Hf4CN3 (P4/mmm, tetragonal) | r²SCAN | current spin polarisation (positive for majority spin) 0.00 % | lowest plasma frequency ω_p along any direction 6.57 eV | largest principal plasma frequency 7.59 eV | resistivity scaling figure of merit ρ_0 × λ 9.2 10⁻¹⁶ Ω m² | ρλ along the best axis 8.6 10⁻¹⁶ Ω m² | resistivity times electron mean free path along the axis where the product is largest 10.8 10⁻¹⁶ Ω m²
ScAl2 (Cmmm) | r²SCAN | current spin polarisation (positive for majority spin) 0.00 % | lowest plasma frequency ω_p along any direction 3.35 eV | largest principal plasma frequency 4.93 eV | resistivity scaling figure of merit ρ_0 × λ 15.7 10⁻¹⁶ Ω m² | ρλ along the best axis 11.8 10⁻¹⁶ Ω m² | resistivity times electron mean free path along the axis where the product is largest 22.2 10⁻¹⁶ Ω m²